Calculated properties

Mo4TiNb3 (P4/mmm, no. 123)
functional: HSE06
lowest optical phonon at the zone centre (negative if imaginary): 38.87 cm⁻¹

ZnCdMg2O4 (P3m1, no. 156), +2.4% isotropic strain within the (0001) plane
functional: r2SCAN
lowest optical phonon at the zone centre (negative if imaginary): 56.71 cm⁻¹

HgAg2Br2I2 (P1, no. 1)
functional: HSE06
lowest optical phonon at the zone centre (negative if imaginary): 26.41 cm⁻¹

ZrGeS2Se2 (P-3m1)
functional: rVV10
lowest optical phonon at the zone centre (negative if imaginary): 23.15 cm⁻¹

RuO4 (I-42m), at 1.5 GPa
functional: rVV10
lowest optical phonon at the zone centre (negative if imaginary): 117.5 cm⁻¹

Sc2AlP (Cmcm)
functional: PET-OMat-S (machine-learned potential)
lowest optical phonon at the zone centre (negative if imaginary): 82.22 cm⁻¹

Al4AgMg (C2/m, no. 12), +2.4% isotropic strain within the (001) plane
functional: PET-OMat-S (machine-learned potential)
lowest optical phonon at the zone centre (negative if imaginary): 73.48 cm⁻¹

Pt3SrSi2 (P6/mmm, no. 191), cell parameters taken from SrPt3Ga2
functional: HSEsol+SOC
lowest optical phonon at the zone centre (negative if imaginary): -82.64 cm⁻¹

Pt2HfSe5Te (P3m1, no. 156), -2.4% isotropic strain within the (0001) plane
functional: r²SCAN+D3(BJ)
lowest optical phonon at the zone centre (negative if imaginary): 17.31 cm⁻¹

ZnCsI3 (Cmc2_1, no. 36), P = 1.5 GPa
functional: r2SCAN
lowest optical phonon at the zone centre (negative if imaginary): 23.53 cm⁻¹
mean electronic relative permittivity: 3.806
long-wavelength refractive index (mean over directions): 1.951

Ga2NiRu3 (P-3m1, no. 164)
functional: PET-OMat-S (machine-learned potential)
lowest optical phonon at the zone centre (negative if imaginary): 115.0 cm⁻¹

HgCd3Se2STe (Cm, no. 8)
functional: Stillinger-Weber (force field)
lowest optical phonon at the zone centre (negative if imaginary): 54.92 cm⁻¹

NiCaBa (P2_1/m, no. 11)
functional: PBEsol
lowest optical phonon at the zone centre (negative if imaginary): 51.00 cm⁻¹

Cu2BaP4 (Fddd, no. 70), cell parameters taken from BaAu2P4
functional: PBEsol
lowest optical phonon at the zone centre (negative if imaginary): -26.98 cm⁻¹

AlNi2Y (P4/mmm, no. 123)
functional: PBEsol
lowest optical phonon at the zone centre (negative if imaginary): 129.5 cm⁻¹

HfGeO4 (C2/m, no. 12)
functional: SevenNet-0+D3(BJ) (machine-learned potential)
lowest optical phonon at the zone centre (negative if imaginary): 81.12 cm⁻¹